## KAgSc<sub>2</sub>Br<sub>8</sub> (P2/m)
r²SCAN+rVV10 results
unit cell volume (12 atoms): 359.6 Å³

## Fe13Rh6Pd7 (R-3)
DFT-PBE results
unit cell volume (hexagonal axes, 78 atoms): 1069 Å³

## VIr (C2/m)
DFT-PBEsol results
unit cell volume (Z = 2): 53.80 Å³

## NaTaO3 (R-3)
r²SCAN+D3(BJ) results
unit cell volume (hexagonal axes, Z = 6): 378.7 Å³
volume per atom: 12.62 Å³

## K<sub>2</sub>TiTeO<sub>6</sub> (Fm-3m)
DFT-r2SCAN results
unit cell volume (Z = 4): 476.8 Å³

## CuAsSe<sub>4</sub> (I4<sub>1</sub>md)
PET-OMAD-S (machine-learned potential) results
unit cell volume (Z = 4): 524.4 Å³

## Ag<sub>2</sub>CdSiSTe<sub>3</sub> (Cm)
r²SCAN+SOC results
unit cell volume: 463.2 Å³
number of atoms in the cell: 16

## Gd2PrTa2C6 (I4/mmm)
PBE+U results
unit cell volume: 352.9 Å³
number of atoms in the cell: 22

## MoCr<sub>4</sub>Ga (F-43m)
PET-OMat-S (machine-learned potential) results
unit cell volume (Z = 4): 309.1 Å³
volume per atom: 12.88 Å³

## KLu<sub>2</sub>NbO<sub>6</sub> (C2/m)
DFT-PBEsol results
unit cell volume (Z = 4): 529.5 Å³
volume per atom: 13.24 Å³

## La<sub>2</sub>NiIrGe<sub>4</sub> (Amm2)
DFT-r2SCAN results
unit cell volume (16 atoms): 321.9 Å³

## Y<sub>2</sub>ZrN<sub>3</sub> (P-3m1)
DFT-r2SCAN results
unit cell volume (6 atoms): 81.66 Å³
volume per atom: 13.61 Å³

## Y<sub>12</sub>SiGeTe<sub>6</sub>Se<sub>4</sub> (C2/m)
PET-MAD-S 1.6 (machine-learned potential) results
unit cell volume: 1292 Å³
number of atoms in the cell: 48

## Se (P3<sub>1</sub>21)
DFT (LDA) results
unit cell volume: 68.47 Å³
number of atoms in the cell: 3

## Cu<sub>4</sub>OSe (P-43m)
DFT-PBEsol results
unit cell volume: 101.6 Å³
number of formula units Z: 1

## V3Ir (Fm-3m)
DFT-PBEsol results
unit cell volume: 208.8 Å³
number of atoms in the cell: 16

## Sr<sub>2</sub>Y<sub>2</sub>N<sub>3</sub> (R-3m)
DFT-r2SCAN results
unit cell volume (hexagonal axes, 21 atoms): 419.8 Å³

## IrBi4Br2 (#12)
r²SCAN+rVV10 results
unit cell volume (28 atoms): 880.3 Å³
volume per atom: 31.44 Å³

## NbZr2O6 (P-3m1)
rSCAN results
unit cell volume: 96.44 Å³
number of formula units Z: 1

## LaNb<sub>2</sub>Al<sub>4</sub> (I4/mmm)
DFT-PBEsol results
unit cell volume: 264.6 Å³
number of formula units Z: 2

## Zr<sub>3</sub>Pd<sub>4</sub>Bi<sub>3</sub>As (I222)
DFT-r2SCAN results
unit cell volume (Z = 2): 512.1 Å³

## BaPt (P6<sub>3</sub>/mmc)
DFT-r2SCAN results
unit cell volume (Z = 2): 122.0 Å³

## CaNiPd<sub>3</sub>O<sub>8</sub> (R-3m)
r²SCAN+U results
unit cell volume (hexagonal axes, Z = 3): 523.0 Å³

## SrZn<sub>2</sub>Al<sub>2</sub> (I4/mmm)
SevenNet-0 (machine-learned potential) results
unit cell volume (10 atoms): 208.4 Å³
volume per atom: 20.84 Å³